First-principles data

According to r2SCAN+rVV10 with HSE06 band edges, F-43m GaN(100) with an I-4 BAsO4(100) overlayer has a valence band offset of BAsO4 with respect to GaN of -2.70 eV and a conduction band offset of BAsO4 with respect to GaN of 1.04 eV.
At the r2SCAN+SOC level, holes in Ca7NbSi2N9 in P21/m shows a S at carrier concentration 1e+18 cm⁻³ and T = 300 K of 604 μV/K, a S at carrier concentration 1e+19 cm⁻³ and T = 300 K of 406 μV/K, a S at carrier concentration 1e+20 cm⁻³ and T = 300 K of 214 μV/K and a S at carrier concentration 1e+21 cm⁻³ and T = 300 K of 68 μV/K.